r2SCAN+rVV10 shifted to the HSE06 gap predicts that Th3P4-type Th₃Sb₄ has a refractive index in the long-wavelength limit of 5.02, an ε_inf of 25.2, a real part of the complex refractive index at 589 nm of 4.81, a photon energy hν at the 1 per micron onset of direct absorption of 0.63 eV, a calculated offset of the absorption onset above the band gap of 0.39 eV and a photon energy hν at the 10 per micron onset of direct absorption of 0.95 eV.
r2SCAN predicts that Sr₂Ag₃ZnAl₄ in C222, orthorhombic has a unit-cell parameter a of 6.290 Å, a b of 6.309 Å and a c-axis lattice parameter of 10.94 Å.
r2SCAN predicts that ScNbCo₄ in F4̄3m, cubic has a G-modulus of 68.7 GPa, a Young's modulus E of 182 GPa, a Poisson ratio of 0.32, a density ρ of 7.82 g/cc, a bulk modulus −V(∂P/∂V) of 171 GPa and an A_U of 0.35.
HSE06 gives CaLa₂TiO₆ in P2₁/c, monoclinic a calculated E_gap of 5.0 eV.
r2SCAN predicts that LaAl₄ in I4/mmm, tetragonal has a real part ε_1 of the complex permittivity for 633 nm light of -3.1 and an optical dielectric constant (imaginary part, 633 nm) of 26.
r2SCAN+rVV10 shifted to the HSE06 gap gives Ca₄AsCl₅ in C2/m, monoclinic a n at 589 nm along the indicatrix axis 31° from the crystallographic c axis of 1.97, a refractive index for 589 nm light polarised at an angle of 13° to the a-axis of 1.99 and an index of refraction for b-polarized light (589 nm) of 2.08.
r2SCAN+rVV10 shifted to the HSE06 gap predicts that Rb₂AgAlAs₂ in Ibam, orthorhombic has a refractive index along the a axis at 589 nm of 3.36, an index of refraction for b-polarized light (589 nm) of 3.09 and a refractive index n in the crystallographic c direction at λ = 589 nm of 3.35.
r2SCAN predicts that AgCu₂SiSe₄ in I4̄2m, tetragonal has a bare plasma frequency ω_pl of 2.33 eV, a root-mean-square Fermi velocity of 2.20 ×10⁵ m/s, a λ × ρ_0 of 22.4 ×10⁻¹⁶ Ω m², an ω_p,min of 2.14 eV, a ħω_p (max) of 2.41 eV and a ρ × λ (best axis) of 20.3 ×10⁻¹⁶ Ω m².
G0W0@r2SCAN gives BaPdO₂ in Cmcm, orthorhombic a calculated smallest vertical QP gap minus fundamental QP gap (G₀W₀ without e–h interaction) of 0.66 eV.
HSE06 gives RbAt in Fm3̄m, cubic a calculated E_gap of 4.0 eV.
r2SCAN gives the (010) surface of VO2 in Pbca (ending in O over V) a WF of 5.7 eV. Experimentally, VO2 (P21/c) has a work function of 4.81 eV.
HSE06 predicts that SrCuAsF in P4/nmm, tetragonal has a calculated E_gap of 0.0 eV.